Calculated properties

- ZnAl3 (No. 221): DFT (r2SCAN) unit cell volume (4 atoms) 62.72 Å³, volume per atom 15.68 Å³
- CuPt-ordered GaAlAs2 (No. 160): MACE-MPA-0 (machine-learned potential) unit cell volume (hexagonal axes) 282.3 Å³, number of formula units Z 3
- Cu8Zn9NiS18 (No. 157): DFT (r2SCAN) unit cell volume 656.6 Å³, number of atoms in the cell 36
- Ir2Ni2Cu2AlGa5 (No. 107): PET-OMAD-S (machine-learned potential) volume of the unit cell (24 atoms) 309.7 Å³
- Cr2IrNb3O12 (No. 109): r2SCAN+U cell volume 795.6 Å³, number of atoms in the cell 72
- K2PdP2S6 (Pnma): r2SCAN+rVV10 unit cell volume (Z = 4) 1092 Å³
- B19 TiPd: revPBE+D3 unit cell volume 58.92 Å³, number of atoms in the cell 4, volume per atom 14.73 Å³
- Cu16InGa15Te16S16 (No. 1): HSEsol unit cell volume 1427 Å³, number of formula units Z 1
- PdAg (No. 227): DFT (r2SCAN) cell volume V (32 atoms) 510.6 Å³
- CrGa3 (I4/mmm): DFT (r2SCAN) (remark: not the ground state) unit cell volume 237.6 Å³, number of atoms in the cell 16
- BiSbSe3 (No. 160): MACE-MPA-0+D3(BJ) (machine-learned potential) unit cell volume (hexagonal axes) 409.3 Å³, number of formula units Z 3
- Cd4Mg4Se7Te (Pmm2): DFT (PBEsol) volume of the unit cell (16 atoms) 446.6 Å³, volume per atom 27.91 Å³
- NbRhGe (No. 62): DFT (r2SCAN) conventional cell volume (Z = 4) 184.6 Å³
- body-centered cubic sulphur hexafluoride: rev-vdW-DF2 unit-cell volume 201.7 Å³, number of formula units Z 2
- Sn3Ge3Si2 (No. 156): DFT (PBE) unit cell volume (8 atoms) 218.3 Å³, volume per atom 27.29 Å³
- Ba4PBiO (I4mm): vdW-DF-cx unit cell volume (14 atoms) 479.0 Å³
- Ag2Au3In5 (No. 6): DFT (PBEsol) unit cell volume (10 atoms) 209.7 Å³
- BaSr2SiO5 (I4/mcm): DFT (r2SCAN) unit cell volume 535.3 Å³, number of formula units Z 4
- SrIrIn6 (No. 123): DFT (r2SCAN) unit cell volume (8 atoms) 205.1 Å³, volume per atom 25.64 Å³
- TiNiAl2 (Fm-3m): DFT (r2SCAN) (remark: doubtful) conventional cell volume (Z = 4) 223.0 Å³
- RbAg4Br5 (No. 216): HSEsol volume of the unit cell (40 atoms) 1323 Å³, volume per atom 33.08 Å³
- Ga2AlP3 (No. 44): DFT (PBE) cell volume 254.1 Å³, number of atoms in the cell 12
- TiZr2TaSi4 (No. 25): DFT (PBEsol) unit cell volume 129.8 Å³, number of formula units Z 1
- C14 TaFe2: MACE-MPA-0 (a learned potential that was trained on PBE), at its own relaxed structure and not DFT's conventional cell volume (12 atoms) 157.8 Å³, volume per atom 13.15 Å³